Computed values

## Sn2PdMg2 [I41/amd], 119Sn Mössbauer spectroscopy
r²SCAN results
Sn IS vs. CaSnO3 or SnO2: 1.95 mm/s
Sn quadrupole splitting: -1.44 mm/s
Sn-site V_zz: 17.1 ×10²¹ V/m²
electric field gradient asymmetry η at the tin nucleus: 0.33

## SnPtMg [Pnma], 119Sn Mössbauer spectroscopy
r²SCAN results
Sn IS vs. CaSnO3 or SnO2: 1.65 mm/s
Sn quadrupole splitting: 1.08 mm/s
Sn-site V_zz: -12.4 ×10²¹ V/m²
electric field gradient asymmetry η at the tin nucleus: 0.55

## SnLaBa2Se5 [Cmc21], 119Sn Mössbauer spectroscopy
r2SCAN+rVV10 results
Sn IS vs. CaSnO3 or SnO2: 2.59 mm/s
Sn quadrupole splitting: -1.35 mm/s
Sn-site V_zz: 14.4 ×10²¹ V/m²
electric field gradient asymmetry η at the tin nucleus: 0.92

## Sn2Mg2LaCa [P-3m1], 119Sn Mössbauer spectroscopy
r²SCAN results
Sn IS vs. CaSnO3 or SnO2: 1.77 mm/s
Sn quadrupole splitting: -0.16 mm/s
Sn-site V_zz: 1.91 ×10²¹ V/m²
electric field gradient asymmetry η at the tin nucleus: 0.00